DFT results

## CsRbSn<sub>2</sub>O<sub>3</sub> [R-3m], [1-100], [0001] shear strain component = +1.2%
r2SCANh results
calculated band gap: 1.91 eV

## Ag3IrF7 [Cm]
r2SCAN results
mean spins with what they induce (Ir): 1 μB

## FeCoRuGe [F-43m], superlattice with 1/1 periodicity
HSE06 results
bulk modulus: 210 GPa

## NbAu<sub>2</sub> [Cmcm], (001) surface plane, film thickness 9.6 Å
r2SCAN+SOC results
remark: doubtful: it includes the strain energy of another functional's geometry
surface energy: 1.11 J/m²

## Ta5Ge3 [I4/mcm]
r2SCAN results
rms displacement along one axis at 0 K (Ta): 0.028 Å
rms displacement along one axis at 0 K (Ge): 0.034 Å

## TiAuIn [F-43m]
evGW0@r2SCAN results
calculated smallest direct gap: 1.429 eV

## WPt8 [I4/mmm]
r2SCAN results
electrons per atom (filled shells, W 5d): 4.7
band centre from the Fermi level (filled shells, W 5d): -4.30 eV
electrons per atom (filled shells, Pt 5d): 8.9
band centre from the Fermi level (filled shells, Pt 5d): -3.74 eV

## lanthanum copper oxysulfide [P4/nmm], hydrogen interstitial defect (H<sub>i</sub>)
r2SCAN with HSE06 band edges results
zero phonon line (electron capture at charge 0): 1.81 eV
relaxation energy (electron capture at charge 0): 0.49 eV
mean phonon energy (electron capture at charge 0): 68 meV
classical barrier to nonradiative capture (electron capture at charge 0): 0.89 eV
emission peak if radiative (electron capture at charge 0): 1.32 eV
emission width at 300 K (electron capture at charge 0): 0.46 eV

## ordered In<sub>0.5</sub>Ga<sub>1.5</sub>O<sub>3</sub> [Cm], nitrogen-on-oxygen substitution (NO), 2a site (0.31, 0, 0.41), most favorable growth conditions for the defect
r2SCAN with HSE06 band edges results
remark: The perfect crystal gains by a distortion that a defect or a carrier set off in another calculation, so it is probably unstable at 0 K, and these numbers are for the undistorted form
formation energy with Fermi level in mid gap: 2.23 eV

## AlVO4 [Cmcm]
SevenNet-0+D3(BJ) (machine-learned potential) results
remark: without LO-TO splitting
highest zone-center phonon frequency: 900 cm⁻¹

## MgPd<sub>8</sub>In<sub>2</sub> [C2/m]
r2SCAN results
resistivity times mean free path along worst axis: 17.4 ×10⁻¹⁶ Ω m²

## Cu<sub>2</sub>Fe<sub>2</sub>WS<sub>5</sub> [P-1]
r2SCAN+rVV10 results
volume: 17.3 Å³ per atom